{"compound": "GaCo2Ca2C", "space_group": "Immm", "method": "r2SCAN", "electrons per atom (filled shells, Co 3d)": 7.9, "band centre from the Fermi level (filled shells, Co 3d) [eV]": -1.93, "electrons per atom (filled shells, Ga 4s)": 1.5, "band centre from the Fermi level (filled shells, Ga 4s) [eV]": -6.61, "electrons per atom (filled shells, Ga 4p)": 2.8, "band centre from the Fermi level (filled shells, Ga 4p) [eV]": -2.28}